{"compound": "L12 AgCu3", "space_group": "Pm-3m, cubic", "method": "EAM (force field)", "unit cell volume (Z = 1) [Å³]": 54.16}
{"compound": "K2Ag2BaCl6", "space_group": "C2/m", "method": "r2SCAN+rVV10", "unit cell volume (22 atoms) [Å³]": 679.6}
{"compound": "trigonal Bi4SiS7", "space_group": "P-3m1, trigonal", "method": "HSE06+D3", "unit cell volume [Å³]": 280.7, "number of atoms in the cell": 12}
{"compound": "monoclinic Mg4Cd2SSe2Te3", "space_group": "Cm, monoclinic", "method": "PBE+D3(BJ)", "unit cell volume [Å³]": 718.9, "number of formula units Z": 2}
{"compound": "hexagonal WSi2", "space_group": "P6222", "method": "SevenNet-l3i5 (machine-learned potential)", "unit cell volume [Å³]": 122.9, "number of formula units Z": 3, "volume per atom [Å³]": 13.66}
{"compound": "orthorhombic HgCd2Te2Se", "space_group": "Cmc2_1, orthorhombic", "method": "r2SCAN+rVV10", "unit cell volume [Å³]": 781.9, "number of formula units Z": 4}
{"compound": "cubic Cs2IrF6 (cesium hexafluoroiridate(IV))", "space_group": "Fm-3m, cubic", "method": "r²SCAN", "unit cell volume [Å³]": 731.4, "number of formula units Z": 4}
{"compound": "cubic Cu4I3Cl", "space_group": "P-43m, cubic", "method": "GFN1-xTB (tight binding)", "unit cell volume (8 atoms) [Å³]": 219.0}
{"compound": "tetragonal Ti2CuNiAl8", "space_group": "P4/mmm, tetragonal", "method": "r²SCAN", "remark": "doubtful", "unit cell volume [Å³]": 218.8, "number of atoms in the cell": 12}
{"compound": "Ca3Al2O6", "space_group": "R-3m", "method": "HSE06", "unit cell volume (hexagonal axes) [Å³]": 1363, "number of atoms in the cell": 99}
{"compound": "hexagonal Mo5Ge3C", "space_group": "P6_3/mcm, hexagonal", "method": "r²SCAN", "unit cell volume (Z = 2) [Å³]": 252.4}
{"compound": "tetragonal CaMnBi2", "space_group": "P4/nmm, tetragonal", "method": "PET-OMat-S (machine-learned potential)", "unit cell volume [Å³]": 223.1, "number of formula units Z": 2}